First-principles data

Q: What does DFT (r2SCAN) give for hexagonal BaIn2P2 (No. 194)?
A: The band gap E_g neglecting spin-orbit coupling (r2SCAN) is 0.59 eV.

Task: estimate the r2SCAN with HSE06 band edges result for CoPb on amorphous ZrO2 (remark: a learned potential made the glass; doubtful).
Answer: Schottky barrier Φ_p 3.741 eV

Task: estimate the r2SCAN+rVV10 result for Al0.48Li0.35Si0.17O1.24 glass (remark: a learned potential made the glass).
Answer: density 2.60 g/cm3

Task: estimate the DFT (r2SCAN) result for a sulfur divacancy (Va_S–Va_S) in tungstenite (tungsten(IV) sulfide) (No. 194) (remark: v_S–v_S(-2) has its parts in two layers).
Answer: double acceptor level (-/2-) above E_v 1.27 eV

Task: estimate the r2SCAN+rVV10 result for InIrSe3 (R-3).
Answer: heat of formation -0.46 eV per atom

Q: What does r2SCAN with HSE06's shift give for amorphous Ge19Se81 (remark: a learned potential made the glass; this method failed a lab check: Tauc gap, between like materials)?
A: The calculated optical band gap E_g from the Tauc plot is 1.736 eV.

Q: What does r2SCAN+rVV10 with HSE06 band edges give for HoRh(110)/AgCd2GaS4(100), lattice match 2 (remark: this method failed a lab check: a barrier's change between two metals on one substrate; 4f levels left out)?
A: The Schottky barrier Φ_n is 0.00235 eV and the Schottky barrier Φ_p is 2.22 eV.

Q: What does DFT-PBEsol give for orthorhombic BaPt2CuAgAu (No. 28) (superlattice, 2/2 stacking)?
A: The DOS near E_F (about ±0.4 eV) is 0.387 states/eV per atom.

Task: estimate the r2SCAN+U result for monoclinic NiCrO(PO4) (No. 15) (at a temperature of 300 K).
Answer: intragrain lattice thermal conductivity along a for a grain size of 100 nm 10 W/m·K, grain-interior phonon thermal conductivity parallel to b at 100 nm grain size 9.2 W/m·K and single-grain lattice thermal conductivity κ_l (c axis, 100 nm grain) 7.0 W/m·K

Q: What does DFT (r2SCAN) give for Ag3In on Si(001)?
A: The areal energy density of the interface is 0.89 J m-2.

Q: What does DFT (r2SCAN) give for cubic Nb3Tc (No. 225)?
A: The density is 9.29 g/cm3, the energy above the convex hull of competing phases is 26 meV/atom, the atomisation energy per atom is 6.60 eV per atom and the N(E_F) is 0.67 per eV per atom.

Q: What does r2SCAN with the coupling to phonons give for Ba3Zn2Ga4 (Cmmm) (spin-orbit: if heavy)?
A: The electronic heat capacity coefficient calculated with r2SCAN, after any correction for spin-orbit interaction is 23.75 mJ/(mol K²).

Q: What does HSE06 + SOC give for electrons in monoclinic Zn2TiF8 (No. 12) (remark: The electrons are so heavy that they may hop rather than move in bands, which the calculation assumes)?
A: The max. power factor/τ (T = 300 K) is 5.6 ×10¹⁰ W/(m K² s), the max. power factor/τ (T = 600 K) is 6.6 ×10¹⁰ W/(m K² s) and the max. power factor/τ (T = 900 K) is 5.5 ×10¹⁰ W/(m K² s).

Q: What does r2SCAN+U give for cubic Pu3F8 (No. 221)?
A: The ε_2 at 3 eV excluding the intraband (Drude) term is 0.76 and the ε_2 at 5 eV excluding the intraband (Drude) term is 0.59.

Q: What does r2SCAN+rVV10 give for monoclinic C9H4I2OS2 (No. 14)?
A: The number of electrons in occupied 3p states per S atom is 3.7, the band center ε_3p − E_VBM of occupied S states is -3.60 eV, the number of electrons in occupied 5p states per I atom is 4.8 and the band center ε_5p − E_VBM of occupied I states is -1.83 eV.

Q: What does DFT (r2SCAN) give for a self-trapped electron in monoclinic Cu2HgGeSe2S2 (No. 5) (remark: no self-trapped carrier was found)?
A: The trapping energy E_trap is 0.00 eV.

Q: What does hybrid DFT (HSE06) give for Zn on Se's site in ZnBe2Se3 (Cc) (site 4a at 0.1 0.42 0.37) (remark: further charges may be stable)?
A: The double donor level (2+/+) above E_v is 1.48 eV, the double donor level (2+/+) below E_c is 2.06 eV, the donor level (+/0) above E_v is 1.95 eV, the donor level (+/0) below E_c is 1.58 eV, the acceptor level (0/-) above E_v is 2.52 eV and the acceptor level (0/-) below E_c is 1.01 eV.

Task: estimate the DFT (r2SCAN) result for monoclinic Sr2Pd2In3 (No. 12).
Answer: unscreened free-carrier plasma energy ħω_p 3.88 eV, minimum unscreened ħω_p over polarizations 3.03 eV, lowest plasmon excitation energy 10.90 eV, plasmonic FOM (−Re ε/Im ε) at 633 nm 0.43, solar absorptivity of the opaque material 39 % and T_lum (film thickness 10 nm) 34 %

Task: estimate the rVV10 result for trigonal InGaTe2 (No. 156) ((0001) biaxial strain, ε = -2.4%).
Answer: minimum optical phonon frequency ω_min at the Γ point (imaginary modes negative) 17.24 1/cm

Q: What does r2SCAN with HSE06's shift give for amorphous Si50B22Zn18Al10 oxide (remark: a learned potential made the glass)?
A: The calculated optical band gap E_g from the Tauc plot is 5.40 eV and the refractive index at 633 nm is 1.511.

Q: What does DFT (r2SCAN) give for the (100) surface of rock-salt ThC (Fm-3m)?
A: The r2SCAN E_ads(N2, molecular) is -0.50 eV.

Q: What does DFT (r2SCAN) give for tetragonal Ca4Au3Ge (No. 139)?
A: The bulk modulus is 54 GPa.

Q: What does DFT (r2SCAN) give for orthorhombic ruthenium dinitride (RuN2) (No. 58)?
A: The root-mean-square displacement of Ru along one axis at 298 K is 0.051 Å and the root-mean-square displacement of N along one axis at 298 K is 0.060 Å.

Q: What does DFT (r2SCAN) give for the (110) surface of Zr3Au2Al (Fd-3m) (ending in Au over 2 Zr)?
A: The work function φ is 3.62 eV.

Q: What does HSE12s give for the (10-10) surface of Rh2NiZn3 (P-3m1) (7.2 Å film) (remark: doubtful: it includes the strain energy of another functional's geometry)?
A: The surface energy is 2.04 J m-2.

Task: estimate the DFT (r2SCAN) result for HfTiAs (Pnma).
Answer: density 9.64 g/cm3, energy above the convex hull of competing phases -75 meV/atom, atomisation energy per atom 5.63 eV per atom and N(E_F) 0.62 per eV per atom

Task: estimate the r2SCAN with HSE06 band edges result for a vacant As site (Va_As) in monoclinic KCu4AsS4 (No. 4) (at the allowed chemical potentials that minimize its formation energy) (remark: further charges may be stable).
Answer: energy of formation for net charge +1 with the electron chemical potential at the VBM 1.11 eV, energy of formation for net charge 0 with the electron chemical potential at the VBM 2.13 eV, energy of formation for net charge -2 with the electron chemical potential at the VBM 4.04 eV and energy of formation for net charge -3 with the electron chemical potential at the VBM 5.78 eV

Q: What does DFT (r2SCAN) give for CaMg3Al2 (C2/m)?
A: The average volume per atom is 23.0 Å3/atom.

Q: What does r2SCAN+DMFT at 600 K with a fixed double counting give for tetragonal Nb3MnC (No. 129) (double counting: fixed, kelvin: 600)?
A: The minimum of the magnetic-ion character at the VBM and at the CBM (DMFT, 0 if gapless or if the gap is set by a wide band) is 0.00 %.

Q: What does DFT (r2SCAN) give for hexagonal Y3Ni2IrAl3 (No. 189)?
A: The density is 6.52 g/cm3, the energy above the convex hull of competing phases is 45 meV/atom, the atomisation energy per atom is 5.09 eV per atom and the N(E_F) is 0.72 per eV per atom.

Q: What does r2SCAN with HSE06 band edges give for an YTe contact to AlGaN2(0001) (remark: this method failed its lab check)?
A: The Schottky barrier Φ_n is 2.19 eV and the Schottky barrier Φ_p is 2.00 eV.

Task: estimate the DFT (r2SCAN) result for B2 VTc.
Answer: ε′(633 nm) 11 and dielectric loss factor ε″ at 633 nm wavelength 29